Calculated properties

* tetragonal SrIr2GaSi [P4/nmm, #129], 193Ir Mössbauer spectrum: r2SCAN meta-GGA mean IS (vs. metallic Ir) 0.64 mm/s
* La5MgIr3O16 [P-1], 193Ir Mössbauer spectrum: r2SCAN meta-GGA mean IS (vs. metallic Ir) 0.06 mm/s
* Ir4Ga3Al [P4/mmm], 193Ir Mössbauer spectrum: r2SCAN meta-GGA mean IS (vs. metallic Ir) -1.11 mm/s
* orthorhombic Rh2Ir3Pt2 [Cmmm, #65], 193Ir Mössbauer spectrum: r2SCAN meta-GGA mean IS (vs. metallic Ir) 0.24 mm/s
* orthorhombic CrRuIr2 [Pmm2, #25], 193Ir Mössbauer spectrum: r2SCAN meta-GGA mean IS (vs. metallic Ir) 0.93 mm/s
* CoNi2Ir8 [C2/m], 193Ir Mössbauer spectrum: r2SCAN meta-GGA mean IS (vs. metallic Ir) 0.40 mm/s
* orthorhombic Zr2Rh3Ir3 [Pmmm, #47], 193Ir Mössbauer spectrum: r2SCAN meta-GGA mean IS (vs. metallic Ir) 0.88 mm/s
* tetragonal MgHf2Ir3 [P4/mmm, #123], 193Ir Mössbauer spectrum: r2SCAN meta-GGA mean IS (vs. metallic Ir) 0.80 mm/s